GAM gives ZrPd3B [Pm-3m, No. 221] an average volume per atom of 15 Å^3/atom.
r2SCAN gives Sc5Ti3N8 [R-3m, No. 166] an average volume per atom of 11 Å^3/atom.
r2SCAN predicts that Cd2SnSiP4 [I-4, No. 82] has an average volume per atom of 23 Å^3/atom.
r2SCAN gives Ba4Au9In13 [P-6m2, No. 187] an average volume per atom of 25 Å^3/atom.